{"compound": "Sc3GaInN5", "space_group": "Imm2", "method": "DFT (PBEsol)", "unit-cell volume [Å³]": 222.8, "number of formula units Z": 2}
{"compound": "alpha-Ag3VO4", "method": "r2SCAN+D3", "unit-cell volume [Å³]": 452.2, "number of atoms in the cell": 32}
{"compound": "MgCdZn2Te4", "space_group": "P-42m", "method": "WC", "unit-cell volume [Å³]": 244.9, "number of formula units Z": 1, "volume per atom [Å³]": 30.61}
{"compound": "Ga3Te2Se", "space_group": "Cmcm", "method": "r2SCAN+rVV10", "unit-cell volume [Å³]": 1363, "number of atoms in the cell": 48}
{"compound": "SiGe3", "space_group": "P3m1", "method": "Tersoff (force field)", "unit-cell volume [Å³]": 87.75, "number of formula units Z": 1}
{"compound": "Ba3Sc2Si3Te12", "space_group": "Ia-3d", "method": "r2SCAN+rVV10", "unit-cell volume (160 atoms) [Å³]": 5515}
{"compound": "SnSSe", "space_group": "P21/m", "method": "PBE+D3(BJ)", "unit-cell volume [Å³]": 143.9, "number of formula units Z": 2}
{"compound": "AlNbO4", "space_group": "P21212", "method": "hybrid DFT (HSE06)", "unit-cell volume (12 atoms) [Å³]": 121.1}